crystal & space group & theory & result \\
\hline
zircon-type LuPO4 & I41/amd & r2SCAN+rVV10 & unit cell volume (Z = 4) 272.4 Å³; volume per atom 11.35 Å³ \\
CuHg2GaTe3S & Cm & SevenNet-0 (machine-learned potential) & unit cell volume 477.2 Å³; number of formula units Z 2; volume per atom 29.82 Å³ \\